DFT results

Stillinger-Weber (force field) predicts that triclinic Cd2Hg4TeS3Se2 (P1, No. 1) has an isotropic shear modulus μ (Hill approximation) of 24.14 GPa, a VRH Young's modulus of 63.46 GPa, a max. Γ phonon freq. (computed cell) of 346.7 1/cm, a mixing energy relative to CdHg2S2Se and CdHg2Te2Se in the Cmc21 structure of 7.794 meV atom⁻¹, an isotropic Poisson ratio (VRH) of 0.315 and an isotropic aggregate V_P of 3.534 km s⁻¹. r2SCAN+rVV10 gives rhombohedral AgRuS3 (silver ruthenium sulfide) (R-3c, No. 167) an enthalpy of formation of -0.13 eV per atom. r2SCAN+rVV10 gives rhombohedral Cs6HgCl8 (cesium mercury chloride) (R-3, No. 148) a formation energy relative to the convex hull of 41 meV atom⁻¹, a cohesive energy (E_coh) of 3.08 eV per atom, a density ρ of 3.90 g/cm³ and a formation energy per atom including spin-orbit coupling of -2.020 eV per atom. r2SCAN predicts that cubic Sc-Ta-Co compound ScTaCo4 (F-43m, No. 216) has a J_s of 0.63 T and a spin polarisation P(E_F) of 1 %. r2SCAN+U gives monoclinic Li4Mn3V(PO4)4 (Pm, No. 6) a formation energy relative to the convex hull of 4 meV atom⁻¹ and a density ρ of 3.46 g/cm³. r2SCAN+rVV10 predicts that MgGeO3(110) [C2/c] with a NbP(103) [I41md] overlayer has a shortest nearest-neighbor distance across the interface of 2.10 Å and an interface dipole potential of 0.72 eV. r2SCAN gives orthorhombic MgZrTiO5 (magnesium zirconium titanium oxide) (Cmc21, No. 36) a static k value of 20.6. r2SCAN+D3(BJ)-ATM gives monoclinic Na2YBiO4 (sodium yttrium bismuth oxide) (P2/m, No. 10) (at 5 GPa) a static k value of 35.4. r2SCAN + SOC predicts that omega-tungsten diboride (remark: The undoped crystal's own electrons and holes change the coefficient by 10 μV/K or more up to 10²¹ per cm³ at 300 K, up to 10²¹ at 600 K and up to 10²¹ at 900 K, and the second set's often at heavier doping and lower temperature too. Those values, of which some even have their sign reversed, hang on the overlap, and on giving electrons and holes the same relaxation time. r2SCAN can close a real gap) has an intrinsic σ/τ at 300 K of 630 ×10¹⁸ per Ω m s, an intrinsic σ/τ at 600 K of 640 ×10¹⁸ per Ω m s and an intrinsic σ/τ at 900 K of 640 ×10¹⁸ per Ω m s. HSE06 gives interstitial O next to interstitial O in bixbyite In2O3 (Ia-3) an E_b (O(i)^{1+} + O(i)^{1+} ⇌ (O(i)–O(i))^{2+}, positive means attraction) of -0.06 eV, an E_b (O(i)^{0} + O(i)^{1+} ⇌ (O(i)–O(i))^{1+}, positive means attraction) of 0.27 eV, an E_b (O(i)^{0} + O(i)^{0} ⇌ (O(i)–O(i))^{0}, positive means attraction) of 0.20 eV and an E_b (O(i)^{2-} + O(i)^{0} ⇌ (O(i)–O(i))^{2-}, positive means attraction) of 0.33 eV. r2SCAN predicts that Mo3PdN (Cmmm) has a calculated electronic band gap of 0.00 eV. r2SCAN predicts that orthorhombic BaSrAuN (barium strontium gold nitride) (Cmcm, No. 63) has a non-SOC r2SCAN band gap of 0.17 eV. HSE06 gives a C-for-N substitution in glassy Hf2Si2N2O5 (⟨…⟩ over sites) (remark: this method failed its lab check in oxides; a learned potential made the glass) an E(1+/2+) - E_VBM of 1.41 eV, an E_CBM - E(1+/2+) of 2.98 eV, an E(0/1+) - E_VBM of 1.58 eV, an E_CBM - E(0/1+) of 2.80 eV, an E(1−/0) - E_VBM of 1.77 eV and an E_CBM - E(1−/0) of 2.62 eV. r2SCAN gives rhombohedral La-Ni-Cu compound La2Ni16Cu (R3m, No. 160) a product of resistivity and electron mean free path along the least favourable axis of 20.1 ×10⁻¹⁶ Ω m² and a current spin polarisation P of 62 %. r2SCAN predicts that monoclinic PbCrSeO6 (C2, No. 5) has a magnetic moment of 0.00 Bohr magnetons per atom. r2SCAN shifted to the HSE06 gap predicts that NaTl2SbO6 (R3) has a n_o(589 nm) of 2.38 and an index of refraction for c-polarized light (589 nm) of 2.31. WC gives tetragonal MgLi2SnTe4 (magnesium lithium tin telluride) (I-4, No. 82) a calculated direct band gap of 1.226 eV. r2SCAN shifted to the HSE06 gap + SOC predicts that monoclinic KBiSn2F8 (potassium bismuth tin fluoride) (P2/m, No. 10) has a n_∞ of 1.83, a high-frequency relative permittivity of 3.35, a real refractive index (589 nm) of 1.89, a double refraction at long wavelengths of 0.095, a Δn(589 nm) of 0.123 and a V_d of 19. PBEsol predicts that the (11-20) surface of trigonal PdNi2InSb (palladium nickel indium antimonide) (P3m1, No. 156) (6.3 Å thick) has a surface energy of 1.21 J/m^2. r2SCAN+U shifted to the HSE06 gap predicts that monoclinic Sr2HfVO6 (strontium hafnium vanadium oxide) (C2/m, No. 12) has a calculated absorption onset relative to the band gap of 0.14 eV, a direct optical absorption onset E_onset at 10 μm⁻¹ of 4.32 eV, a 589 nm absorption coefficient due to k-conserving transitions of 0.00 per μm and an ideal solar conversion efficiency of a 0.5 micron thick PV cell without phonon-assisted absorption of 8.4 %. r2SCAN gives orthorhombic Y-Ir-Sn compound Y2Ir3Sn5 (Cmc21, No. 36) an Y 4d projected DOS at the Fermi level (states/eV per Y atom) of 0.47, an Ir 5d projected DOS at the Fermi level (states/eV per Ir atom) of 0.38, a Sn 5s projected DOS at the Fermi level (states/eV per Sn atom) of 0.042 and a Sn 5p projected DOS at the Fermi level (states/eV per Sn atom) of 0.28. r2SCAN predicts that HfFe4Al8 (I4/mmm) has an average volume of hafnium atoms by Bader partitioning of 15.4 Å^3, an average volume of iron atoms by Bader partitioning of 21.5 Å^3 and an average volume of aluminum atoms by Bader partitioning of 10.0 Å^3. r2SCAN predicts that monoclinic Y-Ir-Sn compound Y3IrSn3 (C2/m, No. 12) has a product of resistivity and electron mean free path along the least favourable axis of 43.8 ×10⁻¹⁶ Ω m². r2SCAN gives orthorhombic Cu-Au-In compound CuAu5In2 (Pbam, No. 55) a density of states at the Fermi level of 0.28 per eV per atom. r2SCAN+rVV10 predicts that tetragonal potassium diiodoargentate(I) (P-421m, No. 113) has a density ρ of 4.25 g/cm³ and a cohesive energy (E_coh) of 2.65 eV per atom. r2SCAN predicts that YAl3N4 (Cm) (at 300 K) has a median v_g of heat-carrying phonons along the direction of lowest κ of 2.6 km s⁻¹ and a median lifetime of the phonons responsible for heat conduction along the hardest heat-flow direction of 16 ps. HSE06 gives rhombohedral NaTlB2Br8 (R-3, No. 148) a calculated electronic band gap of 5.53 eV. r2SCAN+rVV10 gives triclinic Ag2Cu2O2(SeO3) (P-1, No. 2) a density ρ of 6.41 g/cm³, an E_hull (compound itself excluded from the hull) of 40 meV atom⁻¹ and a cohesive energy (E_coh) of 3.79 eV per atom. PET-OMat-S+D3(BJ) (machine-learned potential) gives tetragonal BeZnTe2 (beryllium zinc telluride) (P-4m2, No. 115) an average lattice thermal conductivity at 300 K of 20.53 W m-1 K-1, a lattice contribution to the thermal conductivity normal to the c axis at 300 K of 21.79 W m-1 K-1, a lattice contribution to the c-axis thermal conductivity at 300 K of 18.02 W m-1 K-1 and a mean phonon thermal conductivity κ_ph at 300 K, excluding phonon-isotope scattering of 22.19 W m-1 K-1. r2SCAN+rVV10 predicts that Pnma Co2Si(100) on P21/m Zn3Mo2O9(10-2) (remark: this method failed a lab check: work of separation) has a separation work of 1.63 J/m^2. r2SCAN+U predicts that Nd2CoPtO6 (P21/c) has a magnitude of the Co spin magnetic moment with spin-orbit coupling, excluding 4f moments of 2.57 μB. r2SCAN with hybrid band edges gives the interface between AlO1.09N0.27 and GaN (remark: a learned potential made the glass; this method failed a lab check: barrier for electrons) a conduction band offset (barrier for electrons) of 2.18 eV.